[r2SCAN+U] calcium tungsten oxide Ca2W3O8 (Cm): elastic stiffness constant C46 = 8.8 GPa
[r2SCAN] Sr-Ir-Zn-Ga compound Sr2Ir3ZnGa4 (P-4m2): elastic stiffness constant C11 = 151 GPa, elastic stiffness constant C12 = 65.3 GPa, elastic stiffness constant C13 = 96.7 GPa, elastic stiffness constant C33 = 154 GPa, elastic stiffness constant C44 = 36.8 GPa, elastic stiffness constant C66 = 21.2 GPa